Calculated properties

r2SCAN+rVV10 with HSE06 band edges run on Hg1 Se2 Zn1 (Pna2_1, #33), Se_i center finished: emission FWHM at 300 K for electron capture in charge state +1 = 0.32 eV
PBEsol run on ferroelectric LiNbO3 (R3c), -0.5% biaxial strain in the (0001) plane finished: strain energy Es = 0.514 meV atom⁻¹, average of the two in-plane principal stresses (tension taken as positive) = -1.131 GPa